Calculated properties

Task: estimate the HSE06+D3 result for a two-dimensional structure of AtCaF in P4/nmm (2 ML).
Answer: energy of cleavage 0.18 J m-2

Task: estimate the r²SCAN result for GaGe2Mg2Y in Pmc2_1.
Answer: D(E_F) 0.39 per eV per atom

Task: estimate the r²SCAN result for AlCNb2 MAX phase.
Answer: wavelength of the dip in reflectivity 480 nm and dip reflectivity R_dip 41 %

Q: What does r2SCAN+rVV10 give for BaAl2(CO3)2(OH)4·3H2O in P-1?
A: The Bader partial charge averaged over Ba sites is 1.69 e, the Bader partial charge averaged over Al sites is 2.60 e, the Bader partial charge averaged over H sites is 0.63 e, the Bader partial charge averaged over C sites is 2.37 e and the Bader partial charge averaged over O sites is -1.38 e.

Task: estimate the r²SCAN result for Ni2Y2Zr3 in C2/m.
Answer: shear modulus 30.2 GPa, Young's modulus (Y) 80.1 GPa, Poisson ratio 0.33, theoretical density 6.19 g/cm^3, hydrostatic bulk modulus 75.1 GPa and universal anisotropy index A^U 0.44

Q: What does r²SCAN give for AgCuGeS2Te in Cm (biaxial ε_∥ = +1.5%, (010) plane)?
A: The lowest ω_opt(Γ) (< 0 if imaginary) is 40.12 cm-1.

Q: What does r2SCAN with HSE06 band edges give for La on Ca's site in Ca2GeSiN4 in I-4 (site 2a at 0 0 0) (remark: further charges may be stable)?
A: The (+/-) CTL above the VBM is 3.88 eV, the (+/-) CTL below the CBM is 1.12 eV, the (-/3-) CTL above the VBM is 4.26 eV and the (-/3-) CTL below the CBM is 0.75 eV.

Q: What does HSE give for the (031) surface plane of O12Y4Zr3 in P-1 (outermost layer ZrO2, subsurface Y4ZrO8, from the bulk band edges)?
A: The E_vac − E_CBM is 0.62 eV.

Task: estimate the HSE result for INaO6V in P312.
Answer: calculated energy gap 2.80 eV

Task: estimate the r²SCAN result for Ca4MgSn3 in I4/mcm.
Answer: ΔE_f -0.71 eV per atom

Task: estimate the r²SCAN result for Fe5Ir in Cmmm.
Answer: interband imaginary permittivity ε″ at 0.5 eV 58, interband imaginary permittivity ε″ at 0.75 eV 36, interband imaginary permittivity ε″ at 1 eV 33, interband imaginary permittivity ε″ at 1.25 eV 28, interband imaginary permittivity ε″ at 1.5 eV 25 and interband imaginary permittivity ε″ at 2 eV 21

Task: estimate the r²SCAN result for MnRh4Ga3 in Pmmm.
Answer: mean imaginary part of the interband dielectric function from 800 to 2500 nm 27

Task: estimate the r²SCAN result for 2H-LiS2Ta.
Answer: convex hull distance ΔE_hull 0.0 meV atom⁻¹, cohesion energy 5.31 eV per atom, theoretical density 6.68 g/cm^3 and formation energy with SOC -1.441 eV per atom

Q: What does Boltzmann equation in r2SCAN+rVV10 give for SnGeTe3 in P-31m?
A: The relative coherence contribution to the lattice thermal conductivity at room temperature (BTE, r2SCAN) is 5.87 % and the average relative linewidth ⟨Γ/ω⟩ at room temperature from the r2SCAN phonon Boltzmann equation is 1.68 %.

Q: What does r²SCAN give for Mn4Ir7Ge6 in Im-3m?
A: The theoretical density is 12.80 g/cm^3, the ΔE vs. competing phases is 43 meV atom⁻¹, the cohesion energy is 5.42 eV per atom and the density of states at the Fermi energy is 0.32 per eV per atom.

Q: What does GGA-PBEsol give for neutral interstitial Ca (Ca(i)) in CaZn in Cmcm (calcium-rich, 24 atoms/cell)?
A: The formation energy E_f is 1.75 eV.